First-principles data

compound, symmetry, theory, remark, total spin moment per formula unit [μB]
Sr2Bi, I-42d, r2SCAN, -, 0.00
NiZrO3, R-3, rMS-RPBEl, other calculations of this phase find no net moment, 2.0
AcFeO6I, "P312, no. 149", PBEsol, -, 0.00
Cd2Re2O7, "Fd-3m, no. 227", revPBE+D3, -, 0.00
KAgAl2S4, Pbca, r²SCAN+rVV10, -, 0.00
CaAgBiTe3, "P3m1, no. 156", r2SCAN, -, 0.00
Al2Si2O7, "P21/c, no. 14", r²SCAN0, -, 0.00
Mo2CoNi, "Pmm2, no. 25", r2SCAN, -, 0.00